Within DFT (r2SCAN), Ga3AlAs2P2 (space group Pmm2) is found to have a volume of the conventional unit cell of 172.2 Å³ and a number of formula units Z of 1.
MgO₂Zn (space group No. 7) was studied in DFT (PBEsol), where its unit cell volume equals 189.6 Å³ and its number of formula units Z equals 4.
As₄CdGeIn₂ (space group No. 121) was studied in r²SCAN+rVV10, where its volume of the conventional unit cell (16 atoms) equals 424.2 Å³.
Cs2LiTaO4 (space group Cmc21) was studied in r²SCANh, where its unit cell volume (Z = 4) equals 652.5 Å³ and its volume per atom equals 20.39 Å³.
Ca4Pd3PtZn2 (space group C2) was studied in DFT (r2SCAN), where its cell volume V (20 atoms) equals 422.1 Å³.
Within DFT (PBEsol), Ta12Sn3Au (space group Fm-3) is found to have a cell volume of 1151 Å³, a number of formula units Z of 4 and a volume per atom of 17.99 Å³.
Within r²SCAN+rVV10, PdTl (space group No. 191) is found to have a unit cell volume of 127.4 Å³ and a number of formula units Z of 3.
Co₃Cu (space group No. 123) was studied in EAM (force field), where its unit cell volume (4 atoms) equals 45.26 Å³.
LiN₂Ta (space group No. 122) was studied in PET-MAD-S 1.6 (machine-learned potential), where its conventional cell volume (Z = 4) equals 210.3 Å³.
MgAl2Se4 (space group R-3m) was studied in DFT (r2SCAN), where its volume of the conventional unit cell (hexagonal axes) equals 517.9 Å³ and its number of atoms in the cell equals 21.
AuBe5-type Ni₅U was studied in MACE-MPA-0 (machine-learned potential), where its volume of the unit cell (24 atoms) equals 312.3 Å³.
Within DFT (r2SCAN), Al₃CuY₂ (space group No. 8) is found to have a cell volume (12 atoms) of 243.4 Å³.
Ba3B2As4 (space group P212121) was studied in DFT (PBEsol), where its unit-cell volume equals 1086 Å³, its number of atoms in the cell equals 36 and its volume per atom equals 30.17 Å³.
PdCrCl6 (space group P2/c) was studied in r²SCAN+U+rVV10, where its unit cell volume equals 362.9 Å³ and its number of formula units Z equals 2.
ordered HgS₀.₅Se₀.₅ (space group No. 8) was studied in PET-OMat-S (machine-learned potential), where its volume of the conventional unit cell equals 462.4 Å³ and its number of atoms in the cell equals 16.
Li7SrCo10Al12 (space group Amm2) was studied in DFT (r2SCAN), where its unit-cell volume equals 887.4 Å³, its number of atoms in the cell equals 60 and its volume per atom equals 14.79 Å³.
Within DFT (r2SCAN), Bi₅NbO₁₅TiW (space group No. 5) is found to have a unit cell volume of 1251 Å³ and a number of atoms in the cell of 92.
Co₂Ir (space group No. 164) was studied in DFT-LDA (remark: not the ground state), where its conventional cell volume (3 atoms) equals 34.66 Å³ and its volume per atom equals 11.55 Å³.
Within DFT (r2SCAN), Li2HgS2 (space group I4/mmm) is found to have a unit cell volume (10 atoms) of 205.7 Å³.
Ir₂Ru₃Sc₆ (space group No. 71) was studied in BEEF-vdW, where its unit cell volume (Z = 2) equals 397.8 Å³ and its volume per atom equals 18.08 Å³.
Within EAM (force field), D03 Fe₃Ni is found to have a volume of the conventional unit cell of 176.6 Å³ and a number of formula units Z of 4.
Hf2C (space group R-3m) was studied in PET-OMAD-S (machine-learned potential), where its unit cell volume (hexagonal axes, Z = 3) equals 145.7 Å³.
Within DFT (r2SCAN), Ag₃Al (space group No. 187) is found to have a unit cell volume of 67.09 Å³ and a number of formula units Z of 1.
AlNbO₄ (space group No. 60) was studied in DFT (PBEsol), where its volume of the conventional unit cell (Z = 4) equals 240.5 Å³.